Computed values

1. Ti₄AlCNO (No. 44): PBEsol+DMFT Sommerfeld parameter γ 4.632 mJ/(mol K²)
2. NbAl (No. 198): PBEsol+DMFT Sommerfeld parameter γ 4.494 mJ/(mol K²)
3. CaCoB (P4/nmm): PBEsol+DMFT Sommerfeld parameter γ 1.362 mJ/(mol K²)
4. V₆CrOs₃Ru₂ (No. 71): PBEsol+DMFT Sommerfeld parameter γ 39.52 mJ/(mol K²)
5. B19 TiPt, +1% (100) biaxial strain: PBEsol+DMFT Sommerfeld parameter γ 6.084 mJ/(mol K²)
6. LiCo2P2 (I4/mmm), on the lattice of MgCo2P2: PBEsol+DMFT Sommerfeld parameter γ 9.415 mJ/(mol K²)
7. cubic TiAl₃, -0.5% (001) biaxial strain: PBEsol+DMFT Sommerfeld parameter γ 5.812 mJ/(mol K²)
8. NbW₂Mo (No. 225): PBEsol+DMFT Sommerfeld parameter γ 4.792 mJ/(mol K²)
9. TaTiCoIn (No. 99), constrained to the HfTiCoIn lattice: PBEsol+DMFT Sommerfeld parameter γ 25.488 mJ/(mol K²)
10. Pt₅Rh (No. 123): PBEsol+DMFT Sommerfeld parameter γ 29.988 mJ/(mol K²)
11. MgIrRhAl (No. 216), +1% (001) biaxial strain: PBEsol+DMFT Sommerfeld parameter γ 2.580 mJ/(mol K²)
12. Ni₅LiP (No. 123), +1.5% strain applied along the [110] axis: PBEsol+DMFT Sommerfeld parameter γ 31.157 mJ/(mol K²)
13. Fe₂Pb (No. 164): PBEsol+DMFT Sommerfeld parameter γ 37.53 mJ/(mol K²)
14. Ti₂Ta₂CoAl₇ (No. 44), -1.5% (001) biaxial strain: PBEsol+DMFT Sommerfeld parameter γ 19.61 mJ/(mol K²)
15. rock-salt TiN (No. 225), +0.5% (001) biaxial strain: PBEsol+DMFT Sommerfeld parameter γ 2.364 mJ/(mol K²); vs lab value: unstrained TiN (Fm-3m): Sommerfeld coefficient = 2.5 mJ/(mol K²) (low-temperature specific heat)
16. NiZn₂Al (No. 194), constrained to the PtZn₂Al lattice: PBEsol+DMFT Sommerfeld parameter γ 2.784 mJ/(mol K²)